Compound, Symmetry, System, Theory, Remark, Result
Nb4NiGe, "P4/mcc, no. 124", -, DFT (r2SCAN), -, Nb 4d partial density of states at the Fermi level per eV per Nb atom 1.04; Ni 3d partial density of states at the Fermi level per eV per Ni atom 0.58; Ge 4s partial density of states at the Fermi level per eV per Ge atom 0.013; Ge 4p partial density of states at the Fermi level per eV per Ge atom 0.054
La4YN5, I4, -, DFT (r2SCAN), -, formation energy per atom -1.59 eV atom⁻¹
Rb6Fe6SnSi17O48, "P1, no. 1", -, r²SCAN+U, -, cell volume per atom 15.3 Å3/atom
Hf4Mo, "R-3m, no. 166", -, PET-OMat-S (machine-learned potential), without LO-TO splitting, ω_max(Γ) 198 cm^-1
CaCrF5, "C2/c, no. 15", "O_F (site 2 of 3), substituted fraction x = 1/20", optPBE-vdW, doubtful, calculated maximum bandgap in the neighbourhood of the Fermi energy 0.610 eV
Tl3Zn2MnF9, P-3m1, -, r²SCAN+U, -, net magnetization 0.00 μ_B/atom
Ba2HgGe (110), "Fm-3m, no. 225", -, DFT (r2SCAN), -, surface energy σ 0.53 J/m2
TiAlC2, P4/mmm, on the lattice of HfAlC2, DFT-LDA, without LO-TO splitting, ω_max(Γ) 522 cm^-1
Ca2Mg3Zn3Ge3, "P-62m, no. 189", -, DFT (r2SCAN), "metallic, and in good metals electrons carry most of the heat", B/G ratio 1.37; speed of sound (longitudinal) 5.23 km/s; transverse acoustic velocity 3.18 km/s; Debye sound velocity vD 3.52 km/s; Debye temperature 383 K; κ_min 0.86 W/m·K
Sr3PtO6, "R-3, no. 148", at T = 600 K, DFT (r2SCAN), -, lattice thermal conductivity along the a axis within a single 100 nm grain 2.1 W/m·K; lattice thermal conductivity along the b axis within a single 100 nm grain 2.1 W/m·K; lattice thermal conductivity along the c axis within a single 100 nm grain 1.6 W/m·K
carbon (C), "Fd-3m, no. 227", O_C-As_C complex, hybrid DFT (HSE06), As_C–O_C(0) has rearranged away from the named sites, magnetic moment (q = 0) 1 Bohr magnetons
GdBiO3, Ama2, -, DFT (r2SCAN), the magnetic order is undecided, highest magnetic moment on any atom 6.87 Bohr magnetons; μ_0M_s 0.00 T; energy of the lowest non-ferromagnetic order relative to the ferromagnetic state -2 meV per magnetic atom
KVS2O8, "C2/m, no. 12", "neutral v_O (site 3 of 3), relative to the pure elements, supercell of 36 atoms", DFT (PBEsol), -, formation energy E_f 3.11 eV
Ba7Pd4Au, "Cm, no. 8", -, DFT (r2SCAN), -, N(EF) with SOC 0.54 per eV per atom
potassium hexafluororhenate(IV) (K2ReF6), "P-3m1, no. 164", -, DFT (r2SCAN), -, "band-gap shift per unit pressure -17.1 meV/GPa; calculated slope of Eg versus the natural logarithm of volume 0.57 eV; calculated hydrostatic deformation potential of the lowest direct gap (dE/d ln V) 0.46 eV; volume dependence of the magnetic moment, ∂ln m/∂ln V 0.01; bulk modulus −V(∂P/∂V) 33.3 GPa"
Zn3BeS4, "I-42m, no. 121", F_S, r²SCAN with HSE06 band edges, -, emission linewidth at 300 K for hole capture by the -1 charge state 0.56 eV